First-principles data

| Compound | Symmetry | Case | Method | Remark | Result |
|---|---|---|---|---|---|
| YSc₂Rh₃ | P4/mmm, No. 123 | - | r²SCAN | - | unscreened Drude plasma energy 4.75 eV; lowest of the three principal unscreened plasma energies 4.59 eV; position of the lowest plasmon resonance 10.94 eV; plasmonic quality factor −ε1/ε2 at 633 nm 0.40; opaque-surface solar absorptance α_sol 41 %; fraction of daylight transmitted by a 10-nm-thick film 44 % |
| Sr2BiAlS5 | Cmc21 | - | r2SCAN shifted to the HSE06 gap | - | E_onset (direct absorption, α = 1/μm) 3.02 eV; calculated onset energy in excess of the band gap Eg 0.19 eV; E_onset (direct absorption, α = 10/μm) 3.61 eV; direct-transition absorption coefficient α(589 nm) 0.00 per μm; η_max of an ideal 0.5 μm thick solar cell (direct transitions only) 4.0 % |
| Sr₂Mg₁₅Zn₂ | R-3m, No. 166 | - | r²SCAN | - | orbital-resolved DOS at EF for Sr 4d (eV⁻¹ per Sr atom) 1.16; orbital-resolved DOS at EF for Zn 3d (eV⁻¹ per Zn atom) 0.003 |
| F-43m CdSe(100) on Pnma Sb₂Se₃(100) | - | - | r2SCAN+rVV10 | - | interface separation energy 0.27 J/m2; closest atomic contact across the interface 2.87 Å; interface dipole potential step ΔV 0.48 eV |
| CdGe0.375Si0.625P2 | I-42d | random alloy | r²SCAN | - | ΔEf -0.24 eV/atom |
| Pd₇Au₂O₁₀ | P-1, No. 2 | (001) surface | r²SCAN | - | surface energy σ 0.93 J/m2 |
| Ni3Sn-type Ti₃In | - | - | PBEsol+DMFT | - | largest persistent d-electron local moment in the paramagnet 0.240 μB; maximum equal-time d-shell moment 1.691 μB; quasi-particle mass in units of the bare band mass 1.300 |
| C₇H₅IO | P2₁2₁2₁, No. 19 | - | r2SCAN+rVV10 | - | distance to the convex hull 252 meV atom⁻¹; cohesive energy Ec 5.05 eV/atom; volumetric mass density 2.34 g/cm³; SOC-corrected formation energy -0.049 eV/atom |
| Hf2TiSSe5 | Cm | at 1.5 GPa | SCAN+rVV10 | - | V/N 22.7 Å³ per atom |
| Ho₅S₇ | C2/m, No. 12 | neutral sulfur vacancy (V_S), 4i site at (0.04, 0, 0.79), S-rich conditions | r²SCAN | - | ΔEf without atomic relaxation 5.00 eV |
| CuScZrSe₄ | Imma, No. 74 | - | r2SCAN + spin-orbit coupling | The undoped crystal's own electrons and holes change the coefficient by 10 μV/K or more up to 10¹⁹ per cm³ at 300 K, up to 10²⁰ at 600 K and up to 10²⁰ at 900 K, and the second set's often at heavier doping and lower temperature too. Those values, of which some even have their sign reversed, hang on the overlap, and on giving electrons and holes the same relaxation time. r2SCAN can close a real gap. HSE06 gives these bands a gap of 0.31 eV | undoped Seebeck coefficient at room temperature in the density-of-states scattering model -45 μV K⁻¹; undoped Seebeck coefficient at 600 K in the density-of-states scattering model -55 μV K⁻¹; undoped Seebeck coefficient at 900 K in the density-of-states scattering model -47 μV K⁻¹ |
| Cu₂GeO₃ | P-1, No. 2 | - | r²SCAN | - | volumetric mass density 5.87 g/cm³; decomposition energy ΔEd (compound minus competing phases) 128 meV atom⁻¹; cohesive energy Ec 4.40 eV/atom; electronic DOS g(EF) 0.02 per eV per atom |
| Cr5B3 | I4/mcm | - | r²SCAN | - | average vibrational frequency of the chromium atoms 276 1/cm; average vibrational frequency of the boron atoms 594 1/cm |
| KNaBa₂S₃ | R3m, No. 160 | - | r2SCAN+rVV10 | - | magnetic moment 0.00 μ_B/atom |
| Pnnm RuSb₂(110) grown on P-3m1 CaI₂(0001) | - | - | r2SCAN+rVV10 with HSE06 band edges | - | valence-band offset (RuSb₂ minus CaI₂) 1.94 eV; conduction-band offset (RuSb₂ minus CaI₂) -1.81 eV |
| BiV₃O₉ | C222₁, No. 20 | (010) surface, terminated by 2 O, with 2 V beneath, from the bulk band edges | HSE06 | - | surface ionization potential 9.79 eV |
| Ti₃W | Cmcm, No. 63 | - | PBEsol + spin-orbit coupling | - | electron-phonon interaction constant λel-ph 1.50; relative contribution of the three lowest phonon branches to λ 26 %; superconducting Tc 17 K; anisotropic superconducting transition temperature 17 K; superconducting transition temperature from the McMillan formula 16 K; superconducting transition temperature from the Allen–Dynes formula 18 K |
| ordered Cd₀.₅Zn₀.₅S | P-4m2, No. 115 | - | PET-MAD-S 1.6 (machine-learned potential) | - | ΔEf -0.91 eV/atom |
| Sn5AsSe4 | I4/m | - | r2SCAN+rVV10 | - | average atomic basin volume of tin from Bader analysis 23.1 Å^3; average atomic basin volume of arsenic from Bader analysis 27.5 Å^3; average atomic basin volume of selenium from Bader analysis 29.2 Å^3 |
| half-Heusler NbCoSb | F-43m | Nb and Sb on each other's sites, charge: 0 | r²SCAN | - | antisite pair formation energy (nearby sites) 0.21 eV |
| CaCe2PdPt2Pb3 | Amm2 | - | r²SCAN | - | Ce spin moment magnitude (with SOC) 0.89 μB |
| AgCuAl₂S₄ | I-42m, No. 121 | silver-on-copper antisite (Ag_Cu), Δμ at the growth limit of lowest defect ΔHf | r2SCAN with HSE06 band edges | - | ΔHf (EF = E_VBM + Eg/2) 0.19 eV |
| C₁₅H₁₂O₅ | P-1, No. 2 | - | HSE06 | - | calculated electronic band gap 3.24 eV |
| Fe₂Te₄O₁₁ | P2₁/c, No. 14 | - | r2SCAN+U | - | AFM ordering temperature (TN) 22 K; mean-field ordering temperature 62 K; θCW -83 K; magnon bandwidth 7.2 meV; maximum magnon velocity v_max 2.1 km/s; min. magnon speed 0.76 km/s |